## Ba3FeUS6 (R-3c)
r2SCAN+rVV10 results
unit cell volume (hexagonal axes): 1684 Å³
number of atoms in the cell: 66

## HfZrIn (P4/nmm)
optB88-vdW results
unit cell volume: 138.4 Å³
number of atoms in the cell: 6
volume per atom: 23.07 Å³

## Pb$_{3}$Hg$_{5}$S$_{7}$Se (P3m1)
DFT (LDA) results
unit cell volume (Z = 1): 443.4 Å³

## TaNb$_{3}$As$_{2}$P$_{2}$ (C2)
PET-OMat-S (machine-learned potential) results
volume of the unit cell: 271.4 Å³
number of formula units Z: 2

## Ta$_{2}$WB$_{6}$ (R-3m)
rMS-RPBEl results
volume of the conventional unit cell (hexagonal axes, 27 atoms): 244.9 Å³

## SrAgAs (P6$_{3}$/mmc)
DFT (PBE) results
cell volume V (6 atoms): 153.2 Å³
volume per atom: 25.53 Å³

## Pd$_{4}$AuAgSn$_{4}$ (Pm)
hybrid DFT (HSE06) results
cell volume V (Z = 1): 194.1 Å³

## LaRuCuB$_{2}$ (I-4m2)
DFT (r2SCAN) results
unit-cell volume (10 atoms): 146.6 Å³